Calculated properties

Calculations on Sr2CaSbBrCl2 (P4/mmm) with r²SCAN yield a conventional cell volume (7 atoms) of 243.3 Å³.
Calculations on MgZn7O8 (P3m1) with LDA yield a conventional cell volume of 182.4 Å³, a number of formula units Z of 1 and a volume per atom of 11.40 Å³.
Calculations on 1T-PdSe₂ with r²SCAN yield a unit cell volume (Z = 1) of 61.53 Å³ and a volume per atom of 20.51 Å³.
Calculations on Mg₃NbO₄ (magnesium niobium oxide) (Cmmm, no. 65) with SevenNet-0 (machine-learned potential) yield a volume of the unit cell (Z = 2) of 163.6 Å³ and a volume per atom of 10.22 Å³.
With GGA-PBE, we obtain for TiZrSi2O8 (I-4m2) a unit cell volume (24 atoms) of 254.6 Å³.
With r²SCAN, we obtain for hexagonal CW (P-6m2, no. 187) a volume of the unit cell of 20.84 Å³ and a number of formula units Z of 1.
Calculations on Ga₃O₇P (R3m, no. 160) with r²SCAN yield a volume of the conventional unit cell (hexagonal axes, 33 atoms) of 364.6 Å³ and a volume per atom of 11.05 Å³.
With GGA-PBEsol, we obtain for BIn₄Sb₅ (R-3m, no. 166) a conventional cell volume (hexagonal axes) of 747.6 Å³ and a number of atoms in the cell of 30.
With N12, we obtain for HgInPSe (R3m, no. 160) a unit cell volume (hexagonal axes) of 323.3 Å³ and a number of formula units Z of 3.
Calculations on BaBr₃I₃ (Fmm2, no. 42) with r2SCAN+rVV10 yield a volume of the unit cell of 2289 Å³, a number of formula units Z of 8 and a volume per atom of 40.88 Å³.
Calculations on Y2Ni16Ga (R3m) with r²SCAN yield a conventional cell volume (hexagonal axes, 57 atoms) of 705.1 Å³ and a volume per atom of 12.37 Å³.
With PET-MAD-S 1.6 (machine-learned potential), we obtain for ZrTa2 (I4/mmm) a unit cell volume of 119.1 Å³ and a number of formula units Z of 2.
With GGA-PBEsol, we obtain for Al₂BGaP₄ (Amm2, no. 38) a unit cell volume of 287.9 Å³ and a number of formula units Z of 2.
With r²SCAN, we obtain for HgCrTeO6 (P312) a unit cell volume of 112.0 Å³, a number of formula units Z of 1 and a volume per atom of 12.44 Å³.
Calculations on ScAu2 (I4/mmm) with BLYP yield a conventional cell volume (Z = 2) of 119.0 Å³ and a volume per atom of 19.84 Å³.
Calculations on Mg₅Ni₉P₇ (magnesium nickel phosphide) (P-6, no. 174) with GGA-PBE yield a volume of the conventional unit cell (21 atoms) of 273.2 Å³.
With PET-OMAD-S (machine-learned potential), we obtain for ZnTiN₂ (zinc titanium nitride) (P3m1, no. 156) a conventional cell volume (Z = 1) of 41.78 Å³.
Calculations on TmAu intermetallic (Cmcm, no. 63) with GGA-PBEsol yield a unit cell volume (8 atoms) of 175.8 Å³ and a volume per atom of 21.97 Å³.
Calculations on TiAlO3 (R3c) with GGA-PBEsol yield a cell volume (hexagonal axes, 30 atoms) of 282.8 Å³.
With MACE-MPA-0 (machine-learned potential), we obtain for Mg₃CuO₄ (magnesium copper oxide) (Pm-3m, no. 221) a cell volume of 76.73 Å³, a number of formula units Z of 1 and a volume per atom of 9.591 Å³.
With r²SCAN, we obtain for Ti₄Au₄N₃ (titanium gold nitride) (R-3m, no. 166) a volume of the conventional unit cell (hexagonal axes, Z = 3) of 433.0 Å³.
With r2SCAN0, we obtain for antifluorite Be₂C a unit-cell volume (Z = 4) of 79.80 Å³.
Calculations on SrV₄O₉ (strontium vanadium oxide) (P4/n, no. 85) with HSE06 yield a conventional cell volume (Z = 2) of 380.5 Å³ and a volume per atom of 13.59 Å³.
With GGA-PBEsol, we obtain for Y₆FeCu₃ intermetallic (P-6, no. 174) a volume of the unit cell (Z = 1) of 226.5 Å³ and a volume per atom of 22.65 Å³.